{"formula": "GeSb2Se4", "sg": "R-3m", "case": "holes", "xc": "HSE06 with spin–orbit coupling", "Seebeck coefficient at 900 K (doping 1e+18 per cm³) [μV/K]": 79, "Seebeck coefficient at 900 K (doping 1e+19 per cm³) [μV/K]": 313, "Seebeck coefficient at 900 K (doping 1e+20 per cm³) [μV/K]": 234, "Seebeck coefficient at 900 K (doping 1e+21 per cm³) [μV/K]": 103}
{"formula": "Ba3Cr2S6", "sg": "R-3c", "xc": "DFT-r2SCAN", "electron density of states mass [m_e]": 4.9, "effective density of conduction states at 300 K [per cm³]": 2.7e+20, "distance to the next conduction band of its spin [eV]": 0.00, "distance to the conduction bottom of the other spin [eV]": 0.46, "hole mass [m_e]": 2.0, "hole density of states mass [m_e]": 2.0}
{"formula": "TiP2O6F2", "sg": "P-3m1", "case": "two-dimensional crystal, 3-layer stack", "xc": "r2SCAN+D3(BJ)", "hole mass (harmonic mean over directions) [m_e]": 1.300}
{"formula": "Ti4RuAlC2", "sg": "P-6m2", "xc": "r2SCAN+SOC", "density of states within about 0.2 eV of the Fermi level [states/eV per atom]": 0.639}
{"formula": "SrCaB4C4", "sg": "I422", "xc": "DFT-r2SCAN", "theoretical band gap [eV]": 0.64}
{"formula": "NH4Eu(SO4)2", "sg": "P21/c", "xc": "r2SCAN+rVV10", "mean Bader basin volume (N) [Å³]": 14.4, "mean Bader basin volume (H) [Å³]": 2.5, "mean Bader basin volume (Eu) [Å³]": 14.5, "mean Bader basin volume (S) [Å³]": 3.5, "mean Bader basin volume (O) [Å³]": 14.8}
{"formula": "C8H8Cu2N8", "sg": "P21/c", "case": "H vacancy (V_H), 4e Wyckoff site, (x, y, z) = (0.07, 0.01, 0.85)", "xc": "r2SCAN+rVV10 with HSE06 band edges", "remark": "further charges may be stable", "zero phonon line (hole capture at charge -1) [eV]": 2.71, "relaxation energy (hole capture at charge -1) [eV]": 0.40, "mean phonon energy (hole capture at charge -1) [meV]": 108, "classical barrier to nonradiative capture (hole capture at charge -1) [eV]": 3.32, "emission peak if radiative (hole capture at charge -1) [eV]": 2.31, "emission width at 300 K (hole capture at charge -1) [eV]": 0.50}
{"formula": "Rb3MoF6", "sg": "P21/c", "xc": "r2SCAN+U", "electron effective mass [electron masses]": 0.53}
{"formula": "Sr2GaSnAs", "sg": "P21/m", "xc": "r2SCAN+rVV10", "formation energy [eV per atom]": -0.90}
{"formula": "Ca3ZnAl4O10", "sg": "Pca21", "xc": "DFT-r2SCAN", "gap slope with pressure [meV/GPa]": 21.3, "theoretical gap slope with log volume [eV]": -2.23, "theoretical least direct gap slope with log volume [eV]": -2.23, "hydrostatic bulk modulus [GPa]": 104}
{"formula": "CaZn2O3", "sg": "Immm", "xc": "DFT-r2SCAN", "formation energy [eV per atom]": -2.05}
{"formula": "PuCu2", "sg": "Imma", "xc": "DFT-r2SCAN", "states at the Fermi level per eV per atom of its element (Pu 6d)": 0.65, "states at the Fermi level per eV per atom of its element (Pu 5f)": 1.06, "states at the Fermi level per eV per atom of its element (Cu 3d)": 0.074}
{"formula": "Sr2Pd3O8", "sg": "R-3m", "xc": "DFT-r2SCAN", "highest polar longitudinal frequency [cm-1]": 658}
{"formula": "Ir2ZnSi", "sg": "Fm-3m", "xc": "DFT-r2SCAN", "nearest neighbours (Ir–Si) [Å]": 2.57, "nearest neighbours (Ir–Zn) [Å]": 2.57}
{"formula": "Pm-3m VIr3(111) on top of R-3m PdCoO2(0001)", "xc": "r2SCAN+rVV10", "work of separation [J/m²]": 5.39, "shortest distance across [Å]": 2.68, "contact potential [eV]": 0.77}
{"formula": "KEuSiS4", "sg": "P21", "xc": "DFT-PBE", "magnetic moment [μB per atom]": 0.86}